Calculated properties

DFT-r2SCAN predicts that trigonal ordered TiTa0.5Nb0.5N2 (P3m1, #156) has a volume of the conventional unit cell of 100.6 Å³ and a number of atoms in the cell of 8.

DFT-r2SCAN gives EuClF (P4/nmm) a cell volume (6 atoms) of 116.5 Å³.

r2SCAN+rVV10 gives rutile GeO2 (P42/mnm) a unit cell volume (6 atoms) of 55.50 Å³ and a volume per atom of 9.250 Å³.

DFT-PBEsol gives monoclinic GeCN2O (P2_1, #4) a conventional cell volume (Z = 2) of 95.38 Å³.